{"compound": "Hf2Sn3S9Se", "space_group": "Cm", "system": "two-dimensional structure, thickness 1 layer", "method": "PET-MAD-S 1.6+D3(BJ) (machine-learned potential)", "cleavage energy [J/m2]": 0.31}
{"compound": "strontium niobium oxynitride", "space_group": "Ima2", "method": "r2SCAN shifted to the HSE06 gap", "long-wavelength index of refraction": 2.73, "optical permittivity ε_opt": 7.46, "index of refraction n for 589 nm light": 2.73, "long-wavelength Δn": 0.822, "optical anisotropy Δn (589 nm)": 0.555, "energy at which direct absorption first reaches 1 per micrometre [eV]": 1.38}
{"compound": "Bi(0001)/SiO2(110) (rutile structure) interface", "method": "r2SCAN+rVV10", "remark": "this method failed a lab check: a work of adhesion's change between two substrates", "ideal work of separation (W_sep) [J/m2]": 0.340, "work of adhesion (lesser of the work of separation and twice the metal surface energy) [J/m2]": 0.344, "equilibrium contact angle [°]": 84.0}
{"compound": "In3AlN3Sb", "space_group": "P3m1", "method": "WC", "electronic DOS in a window of about ±0.2 eV centered on the Fermi energy [states/eV per atom]": 0.116}